We ran PBE on MoSi2-type Ti2Pd and found that its volume of the unit cell (Z = 2) is 97.20 Å³.
We ran r2SCAN-L on V5Ta (P-62m) and found that its cell volume is 87.78 Å³ and its number of formula units Z is 1.